Simulation summary

Formula	Space group	Case	Method	Result
InGa3NSb3	P3m1	-	WC	average DOS within approximately ±0.2 eV of the Fermi level 0.242 states/eV per atom
Li2Al2S3Se	C2	-	DFT-PBEsol	CBM effective mass 0.42 m_0
CaRhZnGa2	I-4m2	-	DFT (r2SCAN)	EFG Vzz (Ca) -0.36 ×10²¹ V/m²; EFG asymmetry parameter η at the Ca site 0.00; magnitude of CQ(Ca) 0.357 MHz; highest NQR transition frequency for Ca 0.076 MHz; EFG Vzz (Rh) -5.36 ×10²¹ V/m²; EFG asymmetry parameter η at the Rh site 0.00
TiTeSe4	C2/m	-	r²SCAN+rVV10	dE_g/dP -98.7 meV/GPa; theoretical band-gap deformation potential dE_g/d ln V 2.59 eV; theoretical aV (lowest direct gap) 1.91 eV; bulk modulus (K) 26.3 GPa
Rb2CsKAg4S4	C2/m	+1% biaxial strain in the (100) plane	DFT (r2SCAN)	frequency of the lowest Γ-point optical mode (negative values denote imaginary frequencies) 46.56 1/cm
Cu2CoGeSe4	I-42m	-	DFT (r2SCAN)	energy offset ΔE to the next same-spin valence band 0.12 eV
NbW2Mo	Fm-3m	-	DFT (r2SCAN)	electronic MFP λe (T = 300 K) 17.81 nm
Pm-3m SrMnO3(100) on F-43m BN(100)	-	-	r²SCAN+rVV10	interfacial work of separation 4.35 J/m²; shortest distance across the interface 1.36 Å; interfacial dipole shift 1.34 eV